At the PBEsol level, rhombohedral ZrMnO3 (R3c, rhombohedral) shows a unit cell volume (hexagonal axes, 30 atoms) of 355.8 Å³ and a volume per atom of 11.86 Å³. At the vdW-DF-cx level, hexagonal NaK5Se3 (P-62m, hexagonal) shows a unit cell volume (9 atoms) of 314.0 Å³. At the MACE-MPA-0 (machine-learned potential) level, IrNiSi (F-43m) shows a unit cell volume of 171.9 Å³, a number of formula units Z of 4 and a volume per atom of 14.32 Å³. According to LDA, Pb4Sn2Se5Te (P3m1) has a unit cell volume (12 atoms) of 339.0 Å³. According to r²SCAN, tetragonal MoVHf2Sb2 (P-4m2, tetragonal) has a unit cell volume (6 atoms) of 116.8 Å³. At the r²SCAN level, ZrSbH (P-6m2) shows a unit cell volume (3 atoms) of 49.17 Å³. According to r²SCAN, zinc-blende SnC has a unit cell volume of 129.5 Å³ and a number of atoms in the cell of 8. At the SevenNet-l3i5+D3(BJ) (machine-learned potential) level, triclinic LaSeO3F (P-1, triclinic) shows a unit cell volume of 230.7 Å³, a number of formula units Z of 2 and a volume per atom of 19.22 Å³. At the r²SCAN+U level, tetragonal Fe2Sr2O5 (P4/mmm, tetragonal) shows a unit cell volume (Z = 1) of 117.2 Å³. According to r²SCAN, triclinic WMnZr10 (P-1, triclinic) has a unit cell volume of 257.3 Å³, a number of formula units Z of 1 and a volume per atom of 21.44 Å³. At the SevenNet-l3i5 (machine-learned potential) level, orthorhombic IrTiO4 (Cmmm, orthorhombic) shows a unit cell volume of 130.6 Å³ and a number of formula units Z of 2. According to revPBE, tetragonal Au4CaSrO8 (I-4, tetragonal) has a unit cell volume (28 atoms) of 402.9 Å³ and a volume per atom of 14.39 Å³. At the GFN1-xTB (tight binding) level, CoNi3Si4 (Pm) (remark: doubtful: it relaxed to a cell whose proportions differ from the given one's by over 8%) shows a unit cell volume of 106.4 Å³ and a number of formula units Z of 1. According to r²SCAN, Ca2BCN (Cmcm) has a unit cell volume (20 atoms) of 289.4 Å³ and a volume per atom of 14.47 Å³. According to PBEsol, trigonal GaCu2ScO4 (P-3m1, trigonal) has a unit cell volume of 94.32 Å³ and a number of formula units Z of 1. At the PBEsol level, orthorhombic NbTaNa2O6 (Pmm2, orthorhombic) shows a unit cell volume of 122.6 Å³ and a number of atoms in the cell of 10. At the r²SCAN level, Ti4Ta2C5 (C2/m) shows a unit cell volume (Z = 2) of 251.9 Å³. At the PET-OMat-S (machine-learned potential) level, rhombohedral ordered Ge0.2Si0.8 (R-3m, rhombohedral) shows a unit cell volume (hexagonal axes, 30 atoms) of 630.1 Å³ and a volume per atom of 21.00 Å³. At the PBE+D3 level, cubic Ag2LiSb (Fm-3m, cubic) shows a unit cell volume of 299.9 Å³ and a number of formula units Z of 4. At the PET-OMAD-S (machine-learned potential) level, hexagonal CuAl (P63/mmc, hexagonal) shows a unit cell volume (4 atoms) of 60.31 Å³. According to r²SCAN+rVV10, trigonal In4CaBaAs2P2 (P-3m1, trigonal) has a unit cell volume of 270.8 Å³, a number of formula units Z of 1 and a volume per atom of 27.08 Å³. At the mBEEF level, monoclinic AuCrSe4 (P2/m, monoclinic) shows a unit cell volume (6 atoms) of 139.1 Å³ and a volume per atom of 23.19 Å³. According to PBEsol, ilmenite-type MgGeO3 (R-3, rhombohedral) has a unit cell volume (hexagonal axes, Z = 6) of 295.1 Å³ and a volume per atom of 9.836 Å³. According to r²SCAN+rVV10, rhombohedral CuPmPBr (R-3m, rhombohedral) has a unit cell volume (hexagonal axes, 24 atoms) of 548.4 Å³. According to r²SCAN+rVV10, Rb2SeF6 (Fm-3m) has a unit cell volume (Z = 4) of 616.7 Å³ and a volume per atom of 17.13 Å³. At the r²SCAN level, Zn3As2P4 (P-43m) shows a unit cell volume (9 atoms) of 182.8 Å³. According to r²SCAN, tetragonal RuMg2Y2 (I4/mmm, tetragonal) has a unit cell volume (10 atoms) of 238.5 Å³. At the PBEsol level, triclinic PbSnCd2Ge2P2As2 (P1, triclinic) shows a unit cell volume (Z = 1) of 238.9 Å³. According to HSE06, rhombohedral BaCaC2O6 (R32, rhombohedral) has a unit cell volume (hexagonal axes, 30 atoms) of 431.1 Å³ and a volume per atom of 14.37 Å³. At the PET-MAD-S 1.6+D3(BJ) (machine-learned potential) level, orthorhombic I3F (Cmc21, orthorhombic) shows a unit cell volume of 580.0 Å³ and a number of atoms in the cell of 16. At the r²SCAN level, hexagonal MnY4OS6 (P63mc, hexagonal) shows a unit cell volume (24 atoms) of 468.5 Å³. According to r²SCAN, hexagonal Al3Zn2Sr (P6/mmm, hexagonal) has a unit cell volume (Z = 1) of 117.6 Å³.